DFT results

compound & space group & case & method & remark & result \\
\hline
orthorhombic V2O4(SO4) & Pnma & - & r2SCAN+rVV10 & - & effective hole mass along the crystallographic c axis 3.6 m_e; mh* along b 5.1 m_e; hole effective mass along [100] 9.5 m_e \\
Mg3Pd2Au2 & C2/m & - & DFT-r2SCAN & - & Drude plasma frequency 6.56 eV; Fermi-surface rms average of vF 9.41 ×10⁵ m/s; ρ0λ product 11.1 ×10⁻¹⁶ Ω m²; ωp,min 6.52 eV; largest principal value of ωp 6.58 eV; product of resistivity and electron mean free path along the most favourable axis 11.0 ×10⁻¹⁶ Ω m² \\
tetragonal KMnSb & P4/nmm & T/K = 300 & r2SCAN+rVV10 & - & phonon thermal conductivity 3.6 W/(m·K); lattice contribution to thermal conductivity in the isotopically pure limit 3.6 W/(m·K); lattice thermal conductivity at a grain size of 100 nm 2.4 W/(m·K); lattice thermal diffusivity 2.6 mm²/s; CV/V 1.39 MJ/(m³ K); heat-capacity-weighted anharmonic linewidth (% of frequency) 1.1 \\
orthorhombic Ca2FeRhSn4 & Amm2 & - & DFT-r2SCAN & - & orbital-resolved DOS at EF for Ca 3d (eV⁻¹ per Ca atom) 0.23; orbital-resolved DOS at EF for Fe 3d (eV⁻¹ per Fe atom) 0.54; orbital-resolved DOS at EF for Rh 4d (eV⁻¹ per Rh atom) 0.36; orbital-resolved DOS at EF for Sn 5s (eV⁻¹ per Sn atom) 0.047; orbital-resolved DOS at EF for Sn 5p (eV⁻¹ per Sn atom) 0.27 \\
orthorhombic Sc5Ir6Ga & Immm & - & DFT-r2SCAN & - & enthalpy of formation -1.02 eV per atom \\
tetragonal Ta9VO25 & I-4 & (1 2 0) slab, outermost layer O, subsurface O, O and O, from the bulk band edges & DFT-HSE06 & - & surface ionization energy 8.88 eV \\
rhombohedral Pd3Ag2 & R-3m & - & DFT-r2SCAN & - & shear modulus 49 GPa; elastic modulus (E) 131 GPa \\
skippenite (Bi2TeSe2) & R-3m & Te on Bi's site & DD-RSH-CAM & - & (+1/−1) defect level above the top of the valence band 0.73 eV; (+1/−1) defect level below the bottom of the conduction band 0.36 eV \\
monoclinic K2AcUSe4 & P2/m & - & r2SCAN+rVV10 & - & principal component of the electric field gradient at the actinium site 10.8 ×10²¹ V/m²; quadrupole asymmetry parameter for actinium 0.50 \\
SrCa2F6 & I4/mmm & - & DFT-r2SCAN & - & high-frequency dielectric constant 2.18; ionic permittivity 5.05; index of refraction (n) 1.48; birefringence magnitude 0.002; reflectance in the transparent region below the gap 0.037; optical polarizability 8.70 Å³ per formula unit \\
tetragonal VAuAl & P4/nmm & (1 0 0) slab, outermost layer half a layer of VAuAl, subsurface VAuAl & DFT-r2SCAN & - & surface energy σ 1.72 J/m^2 \\
orthorhombic MgRuB & Fddd & - & DFT-r2SCAN & - & orbital-resolved DOS at EF for Ru 4d (eV⁻¹ per Ru atom) 0.35; orbital-resolved DOS at EF for B 2p (eV⁻¹ per B atom) 0.12 \\
tetragonal K2Nb2O5 & P4/mmm & - & DFT-r2SCAN & the magnetic order is undecided & total magnetic moment per atom 0.20 μB per atom \\
monoclinic Y4Pt5Zn & C2/m & - & DFT-r2SCAN & - & elastic stiffness C44 54.6 GPa; elastic stiffness C55 31.1 GPa; elastic stiffness C66 48.5 GPa; elastic stiffness C15 3.1 GPa; elastic stiffness C25 0.6 GPa; elastic stiffness C35 1.9 GPa \\
tetragonal Cs2KTaPo4 & I-42m & - & r2SCAN+rVV10 & - & in-plane electron effective mass m*ab 0.77 m_e; electron effective mass along the c axis 1.2 m_e \\
tetragonal SrGaAlSe4 & P4/nbm & electrons as charge carriers & HSE06 with spin–orbit coupling & - & (S²σ/τ)_max at T = 300 K subject to abs(S) ≥ 100 μV/K 2.6 ×10¹⁰ W/(m K² s); (S²σ/τ)_max at T = 600 K subject to abs(S) ≥ 100 μV/K 8.9 ×10¹⁰ W/(m K² s); (S²σ/τ)_max at T = 900 K subject to abs(S) ≥ 100 μV/K 24 ×10¹⁰ W/(m K² s) \\